First-principles data

According to r2SCAN+rVV10, C14H28CdN2O12S2 (P-1) has an energy above hull of 122 meV/atom, a cohesive energy of 4.41 eV/atom and a density of 1.79 g/cm³.